First-principles data

1. cubic BaF2 (Fm-3m): PBEsol volume of the unit cell (12 atoms) 231.1 Å³